| crystal | space group | system | theory | remark | result |
|---|---|---|---|---|---|
| LaPtO$_3$ | C2/m | - | hybrid DFT (HSE06) | - | theoretical direct gap E$_g$^dir 2.47 eV; theoretical band gap including spin-orbit coupling 2.50 eV; theoretical E$_g$^dir (with SOC) 2.50 eV |
| Ca$_3$SeS$_2$ | P$\bar{3}$m1 | - | hybrid DFT (HSE06) | - | theoretical direct gap E$_g$^dir 3.93 eV; theoretical band gap including spin-orbit coupling 3.02 eV |
| AgMnCl$_4$ | C2/c | - | hybrid DFT (HSE06) | - | theoretical direct gap E$_g$^dir 1.40 eV |
| NaIrIO6 | P312 | - | hybrid DFT (HSE06) | - | theoretical direct gap E$_g$^dir 1.68 eV |
| rock-salt YbS | - | at the r2SCAN geometry | HLE17 | - | theoretical direct gap E$_g$^dir 1.02 eV |
| RaThBi$_2$ | R$\bar{3}$m | - | hybrid DFT (HSE06) | - | theoretical direct gap E$_g$^dir 0.82 eV; theoretical band gap including spin-orbit coupling 0.00 eV |
| monoclinic Bi2Au2K3Rb | Pm, no. 6 | - | hybrid DFT (HSE06) | - | theoretical direct gap E$_g$^dir 1.50 eV; theoretical band gap including spin-orbit coupling 1.18 eV; theoretical E$_g$^dir (with SOC) 1.45 eV |
| TlCl$_4$ | C2/m | - | hybrid DFT (HSE06) | - | theoretical direct gap E$_g$^dir 3.11 eV; theoretical band gap including spin-orbit coupling 3.01 eV; theoretical E$_g$^dir (with SOC) 3.11 eV |
| delta-MoN | P6$_3$mc | - | PBE+U | - | theoretical direct gap E$_g$^dir 1.99 eV |
| C9H10Cl2N2 | P-1 | - | hybrid DFT (HSE06) | - | theoretical direct gap E$_g$^dir 3.23 eV; theoretical band gap including spin-orbit coupling 3.23 eV |
| CeScO3Cl | C2/m | - | hybrid DFT (HSE06) | - | theoretical direct gap E$_g$^dir 3.56 eV; theoretical band gap including spin-orbit coupling 3.42 eV; theoretical E$_g$^dir (with SOC) 3.42 eV |
| orthorhombic PrC6N9 | Cmcm, orthorhombic | - | hybrid DFT (HSE06) | 4f levels left out | theoretical direct gap E$_g$^dir 4.87 eV |
| Sr$_2$CoO$_4$ | P2$_1$/c | - | hybrid DFT (HSE06) | - | theoretical direct gap E$_g$^dir 3.03 eV |
| C$_5$H$_6$Br$_2$N$_2$O$_2$ | Pnma | - | hybrid DFT (HSE06) | - | theoretical direct gap E$_g$^dir 4.29 eV; theoretical band gap including spin-orbit coupling 4.29 eV |
| Ce$_2$OBr$_3$ | C2/m | - | hybrid DFT (HSE06) | - | theoretical direct gap E$_g$^dir 1.53 eV |
| C$_{13}$H$_9$ClN$_2$O$_2$ | P2$_1$ | - | hybrid DFT (HSE06) | - | theoretical direct gap E$_g$^dir 2.92 eV; theoretical band gap including spin-orbit coupling 2.84 eV |